When P-62m Yb3Si5(10-10) on Pnma LaAsTe(101) is calculated with r2SCAN+rVV10 with HSE06 band edges (remark: this method failed a lab check: a barrier's change between two metals on one substrate), the Φ$_{Bn}$ is 0.118 eV and the Φ$_{Bp}$ is 0.337 eV.
We ran r2SCAN+rVV10 with HSE06 band edges on monolayer MoSSe (S side down) on NbS2 (remark: this method failed a lab check: a barrier's change between two contacts, against spectra) and found that its Φ$_{Bn}$ is 1.51 eV and its Φ$_{Bp}$ is 0.440 eV.
When monolayer PtSe2 on Ga(010) is calculated with r2SCAN+rVV10 with HSE06 band edges (remark: this method failed a lab check: a barrier's change between two contacts, against spectra), the Φ$_{Bn}$ is 0.881 eV and the Φ$_{Bp}$ is 0.861 eV.
We ran r2SCAN+rVV10 with HSE06 band edges on an I4/mmm In(101)/Pnma GeS(100) Schottky contact (remark: this method failed a lab check: a barrier's change between two metals on one substrate) and found that its Φ$_{Bn}$ is 0.64 eV and its Φ$_{Bp}$ is 1.04 eV.
When an I4/mmm Y$_{2}$BiO$_{2}$(103)/R$\bar{3}$m KYS$_{2}$(10$\bar{1}$4) Schottky contact is calculated with r2SCAN+rVV10 with HSE06 band edges (remark: this method failed a lab check: a barrier's change between two metals on one substrate), the Φ$_{Bn}$ is 0.39 eV and the Φ$_{Bp}$ is 2.87 eV.
When Er5Ga3 on InGaP2(001) is calculated with r2SCAN with HSE06 band edges (remark: this method failed its lab check; 4f levels left out), the Φ$_{Bn}$ is 0.78 eV and the Φ$_{Bp}$ is 0.95 eV.
We ran r2SCAN+rVV10 with HSE06 band edges on a Pm$\bar{3}$m LuPd(100)/I$\bar{4}$2d MgSiAs$_{2}$(110) Schottky contact (remark: this method failed a lab check: a barrier's change between two metals on one substrate) and found that its Φ$_{Bn}$ is 0.64 eV and its Φ$_{Bp}$ is 1.11 eV.
We ran r2SCAN with HSE06 band edges on the Pt–BAs(001) interface (remark: this method failed a lab check: a barrier's change between two contacts on one III–V crystal; this method failed a lab check: a barrier's change between two nitrides or other such compounds on Si or Ge) and found that its Φ$_{Bn}$ is 1.41 eV and its Φ$_{Bp}$ is 0.36 eV.
When Pt2Si on Si(111), with segregated In is calculated with r2SCAN with HSE06 band edges (remark: this method failed its lab check), the Φ$_{Bn}$ is 0.66 eV and the Φ$_{Bp}$ is 0.46 eV.
When an I4/mmm In(101)/Fm$\bar{3}$m CrN(100) Schottky contact is calculated with r2SCAN+rVV10 with HSE06 band edges (remark: this method failed a lab check: a barrier's change between two metals on one substrate), the Φ$_{Bn}$ is 0.535 eV and the Φ$_{Bp}$ is 1.08 eV.
When Nb(110) bonded to GaN(10$\bar{1}$0) is calculated with r2SCAN+rVV10 with HSE06 band edges, the Φ$_{Bn}$ is 1.15 eV. Measurements on Nb on GaN find a Schottky barrier for electrons of 0.63 eV (n-type, ideality factor 1.5).
We ran r2SCAN+rVV10 with HSE06 band edges on a R$\bar{3}$m SrSn$_{2}$As$_{2}$(0001)/R$\bar{3}$ ZnSnF$_{6}$(01$\bar{1}$2) Schottky contact (remark: this method failed a lab check: a barrier's change between two metals on one substrate) and found that its Φ$_{Bn}$ is 0.0939 eV and its Φ$_{Bp}$ is 6.23 eV.
We ran r2SCAN with HSE06 band edges on the NiSi$_{2}$–H-terminated diamond(100) interface (remark: this method failed its lab check) and found that its Φ$_{Bn}$ is 4.89 eV and its Φ$_{Bp}$ is 0.40 eV.
When P42/mnm IrO2(110) on I4/mmm K2HgO2(001) is calculated with r2SCAN+rVV10 with HSE06 band edges (remark: this method failed a lab check: a barrier's change between two metals on one substrate), the Φ$_{Bn}$ is 2.53 eV and the Φ$_{Bp}$ is 0.760 eV.
When a P2$_{1}$/m Ir$_{4}$Si$_{5}$(001)/P4$_{2}$/mnm MnF$_{2}$(101) Schottky contact is calculated with r2SCAN+rVV10 with HSE06 band edges (remark: this method failed a lab check: a barrier's change between two metals on one substrate), the Φ$_{Bn}$ is 2.21 eV and the Φ$_{Bp}$ is 2.61 eV.
We ran r2SCAN+rVV10 with HSE06 band edges on Cd(0001) bonded to zinc blende-type SiC(110) and found that its Φ$_{Bn}$ is 0.60 eV.